DFT results

[HSE06] amorphous Y2O3, interstitial Ag (remark: this method failed its lab check; a learned potential made the glass): standard deviation over sites of the transition level above valence band (+3/+2) = 0.15 eV, standard deviation over sites of the transition level above valence band (+2/+1) = 0.24 eV, standard deviation over sites of the transition level above valence band (+1/0) = 0.22 eV, standard deviation over sites of the transition level above valence band (0/-1) = 0.39 eV, standard deviation over sites of the transition level above valence band (+3/+1) = 0.10 eV, standard deviation over sites of the transition level above valence band (+1/-1) = 0.22 eV
[HSE06] a-Ga2O3, interstitial H (remark: this method failed its lab check; a learned potential made the glass; often metastable): standard deviation over sites of the transition level above valence band (+1/-1) = 0.26 eV
[HSE06] a-SiO2, Nb substitutional on Si (remark: this method failed its lab check; a learned potential made the glass; HSE06 spreads holes too much in silica): standard deviation over sites of the transition level above valence band (+1/0) = 0.20 eV, standard deviation over sites of the transition level above valence band (0/-1) = 0.14 eV
[HSE06] a-LaAlO3, electrons trapped by the film itself (remark: this method failed its lab check; a learned potential made the glass): standard deviation over sites of the transition level above valence band (0/-1) = 0.15 eV, standard deviation over sites of the transition level above valence band (0/-2) = 0.13 eV
[HSE06] a-Si2N2O, Cl substitutional on N (remark: this method failed its lab check in oxides; a learned potential made the glass): standard deviation over sites of the transition level above valence band (0/-1) = 0.33 eV, standard deviation over sites of the transition level above valence band (+2/0) = 0.23 eV
[HSE06] a-La2Hf2O7, Zr substitutional on Hf (remark: this method failed its lab check; a learned potential made the glass; the carrier often lies away from the defect): standard deviation over sites of the transition level above valence band (+1/0) = 0.08 eV
[HSE06] a-GeO2, P substitutional on Ge (remark: this method failed its lab check; a learned potential made the glass; the carrier often lies away from the defect): standard deviation over sites of the transition level above valence band (+1/0) = 0.39 eV, standard deviation over sites of the transition level above valence band (0/-1) = 0.45 eV, standard deviation over sites of the transition level above valence band (+1/-1) = 0.38 eV
[HSE06] amorphous In2O3, Ni on In's site (remark: this method failed its lab check; a learned potential made the glass): standard deviation over sites of the transition level above valence band (0/-1) = 0.27 eV